DFT results

Zr3AlN in Cmcm | r²SCAN | total magnetic moment per formula unit 0.00 μB
Ba3Cr4(AsP3O12)(PO4)5 in P1 | r²SCAN+U (remark: the magnetic order is undecided) | total magnetic moment per formula unit 9.00 μB
YHfRhAs2 in No. 160 | r²SCAN | total magnetic moment per formula unit 0.00 μB
LiBaCeBr6 in No. 163 | r²SCAN+U | total magnetic moment per formula unit 1.00 μB
Mg2InAl3Te4Se4 in P2 | r²SCAN+rVV10 | total magnetic moment per formula unit 0.00 μB
TiNiAl in No. 63 | r²SCAN | total magnetic moment per formula unit 1.05 μB
InZnVF6 in No. 149 | GGA-PBEsol (remark: another spin order may be lower) | total magnetic moment per formula unit 2.00 μB
URuSb2 in P4/nmm | r²SCAN | total magnetic moment per formula unit 0.00 μB
alpha-VIr in Cmmm | revPBE+D3 | total magnetic moment per formula unit 0.00 μB
Na2PtAs2 in No. 63 | r²SCAN+rVV10 | total magnetic moment per formula unit 0.00 μB
Ti5O8 in No. 8 | r²SCAN | total magnetic moment per formula unit 0.00 μB
GdSnC in No. 129 | optB86b-vdW+U (remark: another spin order may be lower) | total magnetic moment per formula unit 6.97 μB